{"formula": "Ba2AgIrO6", "sg": "Fm-3m", "xc": "r2SCAN", "Re εr at 633 nm wavelength": 5.2, "ε″(633 nm)": 3.9}
{"formula": "V5Cr", "sg": "Cmmm", "xc": "r2SCAN", "Re εr at 633 nm wavelength": 2.7, "ε″(633 nm)": 25}
{"formula": "BaNi5Ge2", "sg": "Immm", "xc": "r2SCAN", "Re εr at 633 nm wavelength": -6.1, "ε″(633 nm)": 17}
{"formula": "HfZr2Zn2", "sg": "P4/mbm", "xc": "r2SCAN", "Re εr at 633 nm wavelength": -1.9, "ε″(633 nm)": 11}
{"formula": "La2Ni4AgGe3", "sg": "P-4m2", "xc": "r2SCAN", "Re εr at 633 nm wavelength": -2.1, "ε″(633 nm)": 19}
{"formula": "Ca2Ni2In", "sg": "Immm", "xc": "r2SCAN", "Re εr at 633 nm wavelength": -5.0, "ε″(633 nm)": 16}
{"formula": "YPtGeSi", "sg": "Cmcm", "xc": "r2SCAN", "Re εr at 633 nm wavelength": 1.2, "ε″(633 nm)": 15}
{"formula": "Ce3Ni6Si2", "sg": "Im-3m", "xc": "r2SCAN", "Re εr at 633 nm wavelength": -5.6, "ε″(633 nm)": 28}
{"formula": "Zr4Mo3", "sg": "P6/mmm", "xc": "r2SCAN", "Re εr at 633 nm wavelength": -7.1, "ε″(633 nm)": 36}
{"formula": "Y2AgAl", "sg": "Pmma", "xc": "r2SCAN", "Re εr at 633 nm wavelength": -0.20, "ε″(633 nm)": 20}
{"formula": "FrAuTl2", "sg": "Cmcm", "xc": "r2SCAN", "Re εr at 633 nm wavelength": 3.5, "ε″(633 nm)": 12}
{"formula": "SrRhPtGa2", "sg": "I-4m2", "xc": "r2SCAN", "Re εr at 633 nm wavelength": -3.5, "ε″(633 nm)": 22}
{"formula": "LaMgNi2Ge2", "sg": "P-3m1", "xc": "r2SCAN", "Re εr at 633 nm wavelength": 0.65, "ε″(633 nm)": 10}
{"formula": "Ca2IrCuAl", "sg": "Imm2", "xc": "r2SCAN", "Re εr at 633 nm wavelength": -0.84, "ε″(633 nm)": 12}
{"formula": "CsCl-type ZrOs", "xc": "r2SCAN", "Re εr at 633 nm wavelength": 23, "ε″(633 nm)": 22}
{"formula": "YAgIn", "sg": "P-62m", "xc": "r2SCAN", "Re εr at 633 nm wavelength": 0.84, "ε″(633 nm)": 22}